Simulation summary

Task: estimate the r²SCAN result for Ru₄Al₃B₂ in P4/mmm, tetragonal.
Answer: imaginary part of the interband dielectric function at 0.5 eV 29, imaginary part of the interband dielectric function at 0.75 eV 24, imaginary part of the interband dielectric function at 1 eV 17, imaginary part of the interband dielectric function at 1.25 eV 15, imaginary part of the interband dielectric function at 1.5 eV 18 and imaginary part of the interband dielectric function at 2 eV 15

Task: estimate the r²SCAN result for Hf₈C₂N₃ in C2/m, monoclinic.
Answer: lightness in the CIE L*a*b* color space 73, colour parameter a* 1, colour coordinate b* 7 and CIE 1976 a,b chroma 7

Q: What does HSE06 + SOC give for Ge₅SeS₄ in C2/m, monoclinic?
A: The electrical conductivity per relaxation time σ/τ of the undoped material at room temperature is 0.10 ×10¹⁸ per Ω m s, the electrical conductivity per relaxation time σ/τ of the undoped material at 600 K is 1.1 ×10¹⁸ per Ω m s and the electrical conductivity per relaxation time σ/τ of the undoped material at 900 K is 3.4 ×10¹⁸ per Ω m s.

Task: estimate the HSE06 result for Zn₄TcN₅ in I4̄, tetragonal.
Answer: mean atomic volume 12 A^3/atom

Task: estimate the r2SCAN with HSE06 band edges result for yttrium-site zirconium in Y₄N₂S₃ in Pnnm, orthorhombic (4g site at (0.21, 0.44, 0), under growth conditions most favorable to the defect) (remark: further charges may be stable).
Answer: formation energy in the +1 charge state with the Fermi level at the valence band maximum -1.09 eV and formation energy in the -1 charge state with the Fermi level at the valence band maximum 2.97 eV

Q: What does r²SCAN give for a (001)-oriented Y₃Pd₂Zn₉ surface in Immm, orthorhombic?
A: The E_vac − EF is 3.4 eV.

Task: estimate the r²SCAN result for Ba₃AlO₅ in I4/mcm, tetragonal.
Answer: Fermi-level DOS projected onto Ba 5d orbitals (per eV per Ba atom) 0.062, Fermi-level DOS projected onto Al 3p orbitals (per eV per Al atom) 0.004 and Fermi-level DOS projected onto O 2p orbitals (per eV per O atom) 0.84

Q: What does r2SCAN+rVV10 with HSE06 band edges give for Pbam PbZrO3(100) on F-43m CdTe(110)?
A: The valence band offset (film relative to the substrate) is -0.37 eV and the conduction band offset (film relative to the substrate) is 1.87 eV.